Computed values

Crystal & Symmetry & Theory & Remark & Result \\
\hline
Pb2LaBiO6 & C2/m, monoclinic & DFT (PBEsol) & - & conventional cell volume (20 atoms) 324.2 Å³ \\
Al3P2As & C222, orthorhombic & PET-OMat-S (machine-learned potential) & - & unit-cell volume 521.2 Å³; number of atoms in the cell 24 \\
Ca2NiIr3 & R-3m, rhombohedral & DFT (r2SCAN) & - & unit-cell volume (hexagonal axes) 306.4 Å³; number of formula units Z 3 \\
ZnLa2C2 & I4/mmm, tetragonal & OFR2 & - & volume of the unit cell 192.8 Å³; number of atoms in the cell 10; volume per atom 19.28 Å³ \\
TiV3Pt8 & Amm2, orthorhombic & DFT (r2SCAN) & - & cell volume 355.4 Å³; number of atoms in the cell 24; volume per atom 14.81 Å³ \\
Sn2Si2CGe3 & Cm, monoclinic & DFT (LDA) & - & unit cell volume (16 atoms) 328.4 Å³ \\
ordered Cs0.5Rb0.5W2O6 & F-43m, cubic & PET-OMAD-S (machine-learned potential) & - & conventional cell volume 1105 Å³; number of atoms in the cell 72 \\
Mn2Ni2W2O9 & P-3c1 & PBE+U & - & cell volume V (Z = 2) 345.0 Å³ \\
Ga4Al3Sb2As5 & R3m, rhombohedral & DFT (PBEsol) & - & cell volume V (hexagonal axes) 1030 Å³; number of formula units Z 3 \\
BaMg6Ge2 & P4/mmm, tetragonal & DFT (r2SCAN) & - & unit cell volume (9 atoms) 215.5 Å³ \\
Al3GaS4Se2 & Cm, monoclinic & DFT (r2SCAN) & - & volume of the conventional unit cell 493.2 Å³; number of formula units Z 2 \\
SrWS4 & I41/a, tetragonal & DFT (PBEsol) & - & volume of the unit cell 607.9 Å³; number of formula units Z 4; volume per atom 25.33 Å³ \\
Sn2Si & Imma, orthorhombic & GFN1-xTB (tight binding) & - & cell volume V 347.1 Å³; number of formula units Z 4; volume per atom 28.92 Å³ \\
PdMg3 & Pm-3m, cubic & PET-OMat-S (machine-learned potential) & - & unit cell volume 74.51 Å³; number of formula units Z 1 \\
TiO2 & P6222 & DFT (PBE) & - & cell volume (Z = 3) 180.3 Å³ \\
BiSb3Se2Te4 & Pm, monoclinic & PBEsol+D3(BJ) & - & cell volume 286.9 Å³; number of formula units Z 1 \\
Mn2V3GaS8 & R-3m & DFT (r2SCAN) & not the ground state & cell volume (hexagonal axes) 796.0 Å³; number of atoms in the cell 42 \\
TiSeS & P2/m & r2SCAN+rVV10 & - & cell volume (Z = 2) 124.3 Å³; volume per atom 20.71 Å³ \\
ordered PtSSe0.5Te0.5 & P3m1, trigonal & DFT (LDA) & - & conventional cell volume (6 atoms) 117.2 Å³; volume per atom 19.53 Å³ \\
Ti3VAl2N2 & P3m1, trigonal & DFT (PBEsol) & - & volume of the conventional unit cell (8 atoms) 99.87 Å³ \\
scheelite-type calcium molybdenum oxide & I41/a, tetragonal & r2SCANh & - & unit cell volume 309.4 Å³; number of atoms in the cell 24; volume per atom 12.89 Å³ \\
LuY2O4Br & Cmcm, orthorhombic & hybrid DFT (HSE06) & - & unit cell volume 540.2 Å³; number of formula units Z 4 \\
Li2AgF6 & P21/c, monoclinic & DFT (r2SCAN) & - & cell volume V 208.1 Å³; number of formula units Z 2; volume per atom 11.56 Å³ \\
Sn3TeSe5 & R3, rhombohedral & DFT (LDA) & - & unit-cell volume (hexagonal axes, Z = 3) 693.3 Å³ \\